Computed values

1. FrRb2Ag3As2 in R-3m, no. 166: DFT (PBEsol) atomic volume 29.9 A^3/atom
2. interface of InGaN (In content 12.5%) with AlGaN (Al content 50%) (substrate: GaN(0001)): HSE06 with spin–orbit coupling conduction band offset (Al0.5Ga0.5N relative to In0.125Ga0.875N) 0.907 eV, computed band gap of In0.125Ga0.875N 2.746 eV, computed band gap of Al0.5Ga0.5N 4.121 eV
3. TaW3S5Te3 in Pm, no. 6, P_S (site 2 of 5), 1 in 10: r²SCAN+rVV10 lattice parameter a 5.749 Å, b 3.339 Å, unit-cell edge length c 13.31 Å, average of the 3 shortest interatomic distances from the doping site 2.418 Å, volume change per atom 0.332 %
4. Rb2BaCdBi2 in Pmc2_1, no. 26: r²SCAN+rVV10 atomic volume 38.8 A^3/atom
5. glassy Hf0.55Ba0.39La0.06O1.58: r²SCAN+rVV10 (remark: a learned potential made the glass; this method failed its lab check; its conductivities tend to be low) AF thermal conductivity at 600 K 0.668 W m-1 K-1
6. LiCrP2Se6 in C2, no. 5: r²SCAN+rVV10 shifted to the HSE06 gap computed energy difference ΔE (absorption onset minus band gap) 0.22 eV, direct absorption edge (α = 10 μm⁻¹) 2.56 eV, coefficient of direct absorption for 589 nm light 0.00 per μm, theoretical maximum power conversion efficiency of a 0.5 μm thick solar cell from direct absorption 14.5 %
7. Ru3PtAl4 in Pmmm, no. 47: DFT (r2SCAN) ρ × λ (worst axis) 13.8 ×10⁻¹⁶ Ω m²
8. Rb3In2Sb3 in Cmcm, no. 63: r²SCAN+rVV10 Sb 5s-band center vs. VBM (occupied states) -8.85 eV, Sb 5p orbital occupancy per atom 3.9, Sb 5p-band center vs. VBM (occupied states) -1.98 eV
9. Ag2PbGeCl6 in R3: MACE-MPA-0 (machine-learned potential) minimum optical phonon frequency ω_min at the Γ point (imaginary modes negative) 29.93 cm^-1
10. NbCrMn4 in F-43m: DFT (r2SCAN) reflectance (λ = 450 nm) 57 %, reflectance (λ = 550 nm) 57 %, reflectance (λ = 633 nm) 58 %, reflectance (λ = 650 nm) 58 %
11. Na5H4F in C2/m, no. 12: hybrid DFT (HSE06) heat of formation -0.74 eV atom⁻¹
12. TiWCu (110) surface in P4/nmm, no. 129: DFT (PBEsol) E_vac − EF 4.73 eV
13. YV6Sn2Ge4 in P6/mmm, no. 191: DFT (r2SCAN) absorption cross section per unit volume of a small sphere in water from 400 to 700 nm 14 μm²/μm³, absorption cross section per unit volume of a small sphere in water from 700 to 1350 nm 4.9 μm²/μm³
14. CaAg5Zn2 in Immm: DFT (r2SCAN) absorption cross section per unit volume of a small sphere in water from 400 to 700 nm 27 μm²/μm³, absorption cross section per unit volume of a small sphere in water from 700 to 1350 nm 2.1 μm²/μm³
15. Ba4Zn3Bi8 in P-4m2, no. 115: r²SCAN+rVV10 imaginary part of the dielectric constant due to interband transitions at 0.5 eV 32, imaginary part of the dielectric constant due to interband transitions at 0.75 eV 8.6, imaginary part of the dielectric constant due to interband transitions at 1 eV 4.6, imaginary part of the dielectric constant due to interband transitions at 1.25 eV 3.8, imaginary part of the dielectric constant due to interband transitions at 1.5 eV 4.0, imaginary part of the dielectric constant due to interband transitions at 2 eV 6.7
16. LaHfIn6 in P4/mmm, no. 123: DFT (r2SCAN) lanthanum electric field gradient (Vzz) 4.95 ×10²¹ V/m², η of the EFG at La 0.00, magnitude of the La quadrupole coupling constant 24.6 MHz, highest La NQR frequency 5.28 MHz, hafnium electric field gradient (Vzz) -10.0 ×10²¹ V/m², η of the EFG at Hf 0.00
17. HfO2 in Pca21, Sc on Hf's site next to Y on Hf's site: hybrid DFT (HSE06) (remark: the host may rearrange around Sc_Hf–Y_Hf(+1); a lower state of Sc_Hf–Y_Hf(+1) may be missing; shallow levels aren't counted) upper limit of the stable charge-state range 1 e
18. ZrCo2P2 in P-3m1, no. 164, at 4.5 GPa: DFT (r2SCAN) minimum optical phonon frequency ω_min at the Γ point (imaginary modes negative) 178.4 cm^-1
19. Pb-terminated PbTiO3 (100) with a Pb (111) overlayer: r²SCAN+rVV10 with HSE06 band edges electron barrier height 1.37 eV
20. MgB2O4 in C2/c: DFT (r2SCAN) B 2p orbital occupancy per atom 1.0, B 2p-band center vs. VBM (occupied states) -5.44 eV, O 2p orbital occupancy per atom 5.0, O 2p-band center vs. VBM (occupied states) -3.32 eV
21. Sr2CaAu4Al3 in P-4m2, no. 115: DFT (r2SCAN) DOS at EF with SOC 0.52 per eV per atom
22. Y4RhAl12 in Im-3m: DFT (r2SCAN) unscreened Drude plasma energy 3.47 eV, lowest plasmon excitation energy 15.13 eV, total solar absorptance of an opaque surface 40 %, visible transmittance T_vis at a film thickness of 10 nm 18 %, average interband ε₂ between 800 and 2500 nm 42
23. NaSc(HPO4)2 in Cc: DFT (r2SCAN) me* (DOS) 12 mₑ, effective density of states for electrons at T = 300 K 1.1e+21 cm⁻³, energy separation to the next conduction band 0.00 eV, hole eff. mass 12 mₑ, valence band DOS mass 12 mₑ, effective density of states at the valence band edge at 300 K 1e+21 cm⁻³
24. AgIn3As2S2 in P-4m2, no. 115: BEEF-vdW atomic volume 28.1 A^3/atom